r²SCAN run on alpha-quartz SiO2 (P3221, #154), gallium–nitrogen defect pair (Ga_Si–N_O) (remark: the host may rearrange around Ga_Si–N_O(+3); Ga_Si–N_O(+3) may not be converged) finished: metastable charge-state transition level (+2/+3) referenced to the VBM = 0.12 eV
PBE0 run on bixbyite In2O3 (Ia-3), Zn on In's site next to a vacancy of In (remark: Zn_In–v_In(-4) may not be converged) finished: metastable charge-state transition level (−4/−3) referenced to the VBM = 2.91 eV
HSE run on α-GaN, silicon–vacancy defect pair (Si_Ga–v_N) finished: metastable charge-state transition level (+2/+3) referenced to the VBM = 0.23 eV, metastable charge-state transition level (+2/+3) under the CBM = 2.96 eV
HSE run on baddeleyite (ZrO2), silicon–vacancy defect pair (Si_Zr–v_Zr) (remark: Si_Zr–v_Zr(-4) may not be converged) finished: metastable charge-state transition level (−4/−3) referenced to the VBM = 1.62 eV, metastable charge-state transition level (−4/−3) under the CBM = 3.59 eV
HSE run on monoclinic HfO2 (P21/c), C on O's site next to a vacancy of O finished: metastable charge-state transition level (+1/+2) referenced to the VBM = 2.41 eV, metastable charge-state transition level (+1/+2) under the CBM = 3.28 eV, metastable charge-state transition level (0/+1) referenced to the VBM = 2.29 eV, metastable donor ionization energy (0/+1) = 3.40 eV
r²SCAN run on β-Si3N4, carbon–vacancy defect pair (C_N–v_N) finished: metastable charge-state transition level (+1/+2) referenced to the VBM = 0.44 eV, metastable charge-state transition level (0/+1) referenced to the VBM = 0.50 eV
r²SCAN run on 2H-AlN, carbon–vacancy defect pair (C_N–v_Al) (remark: C_N–v_Al can rearrange into a lower defect) finished: metastable charge-state transition level (−2/−1) referenced to the VBM = 1.92 eV
HSE run on ordered Hf0.5Zr0.5O2 (Pc, #7), gallium–yttrium defect pair (Ga_Hf–Y_Zr), ordered alloy (remark: Ga_Hf–Y_Zr(-4) can rearrange into a lower defect; some electrons of Ga_Hf–Y_Zr(-4) may be the host's own; the host may rearrange around Ga_Hf–Y_Zr(-4)) finished: metastable charge-state transition level (−4/−3) referenced to the VBM = 5.33 eV, metastable charge-state transition level (−4/−3) under the CBM = 0.26 eV